Crystal  Space group  Functional  Result
Ti₄FePd₃  P4/mmm  EAM (force field)  volume of the unit cell (8 atoms) 128.2 Å³
α-quartz SiO₂  -  BKS (force field)  volume of the unit cell 114.5 Å³; number of formula units Z 3
KNaTaNbO₆  Pmmm  SevenNet-0 (machine-learned potential)  volume of the unit cell 129.9 Å³; number of formula units Z 1
Ag₂TaPO₆  P1̄  r2SCAN meta-GGA  unit cell volume 272.5 Å³; number of atoms in the cell 20
Ba₄PO  P2/m  MACE-MPA-0 (machine-learned potential)  unit cell volume 243.7 Å³; number of atoms in the cell 6; volume per atom 40.61 Å³
Sr₂NiSbO₆  R3̄  r2SCAN meta-GGA  volume of the conventional unit cell (hexagonal axes, 30 atoms) 360.9 Å³
SrSiNb₂O₈  C2/m  SevenNet-0 (machine-learned potential)  volume of the unit cell (Z = 2) 364.0 Å³
NiSi₂  I4/mcm  r2SCAN meta-GGA  unit cell volume (Z = 4) 146.1 Å³
Rh  Fm3̄m  MEAM (force field)  cell volume (4 atoms) 54.87 Å³
Li₂SiTe₃  Imm2  HSE06 hybrid DFT  volume of the unit cell (Z = 2) 351.5 Å³
tetragonal perovskite TiSnO3  P4mm  r²SCAN+U  unit cell volume (Z = 1) 66.40 Å³
RbIF  I4/mmm  WC  unit cell volume (12 atoms) 345.7 Å³
VPd₅As  P4/mmm  r2SCAN meta-GGA  volume of the unit cell (7 atoms) 108.6 Å³
Pb  Im-3m  DFT (PBEsol)  cell volume (2 atoms) 59.60 Å³
Y₂NiZn₃  Pmm2  r2SCAN meta-GGA  volume of the conventional unit cell 115.9 Å³; number of atoms in the cell 6
FeCo₂Pd  P4mm  AM05  volume of the conventional unit cell 46.98 Å³; number of formula units Z 1
KAg₂₃Ni₇InF₄₈  P1̄  r²SCAN+U  unit cell volume (Z = 1) 1094 Å³
TaNi₅PoSe  Cmcm  r²SCAN+rVV10  conventional cell volume 515.2 Å³; number of atoms in the cell 32; volume per atom 16.10 Å³
Co₂IrNi₃Ga₂  P4̄m2  DFT-LDA  unit cell volume 89.90 Å³; number of atoms in the cell 8; volume per atom 11.24 Å³
Y₂CuAu₃Si₄  P4̄m2  r2SCAN meta-GGA  unit cell volume 178.8 Å³; number of atoms in the cell 10
HfRuGe  Ima2  DFT (PBE)  volume of the unit cell (Z = 12) 591.8 Å³; volume per atom 16.44 Å³
AsOCl₃  Cmc2₁  rev-vdW-DF2  cell volume V 562.0 Å³; number of formula units Z 4; volume per atom 28.10 Å³
VWSi  F4̄3m  r2SCAN meta-GGA  unit cell volume 204.1 Å³; number of atoms in the cell 12
ZrGe  P63/mmc  SCAN  conventional cell volume 84.60 Å³; number of formula units Z 2
Hf4Zr2Ni3Pt3Ge6  Pmm2  r2SCAN meta-GGA  unit-cell volume 323.9 Å³; number of formula units Z 1
Au₃NbS₂Se₂  Cmm2  HSE06 hybrid DFT  cell volume V (16 atoms) 434.2 Å³
TiMn₂  Fd3̄m  DFT (PBE)  volume of the unit cell (24 atoms) 305.0 Å³; volume per atom 12.71 Å³
C₃H₄N₆O₄  Pna2₁  r²SCAN+rVV10  unit cell volume (Z = 4) 623.6 Å³; volume per atom 9.170 Å³
K₂LuAgI₆  Fm3̄m  DFT (PBEsol)  unit cell volume (Z = 4) 1610 Å³
MgCd₃STe₃  Amm2  r2SCAN meta-GGA  cell volume 514.9 Å³; number of atoms in the cell 16
CaCoSn₂  Cmcm  r2SCAN meta-GGA  volume of the conventional unit cell (16 atoms) 340.3 Å³
Zr4PtPd3Si3Ge  Pm  DFT (PBE)  cell volume V (Z = 1) 201.5 Å³